Calculated properties

tetragonal Ti2IrPt [P4/mmm, #123] was studied in r²SCAN, where its bulk modulus B0 equals 225 GPa.

cubic LiTiCoSn [F-43m, #216] (using the LiTiRhSn cell parameters) was studied in DFT-LDA, where its bulk modulus B0 equals 90 GPa.

hexagonal SrZnSn [P63/mmc, #194] was studied in r²SCAN, where its bulk modulus B0 equals 43 GPa.

SnP [P-3m1] was studied in rev-vdW-DF2, where its bulk modulus B0 equals 42 GPa.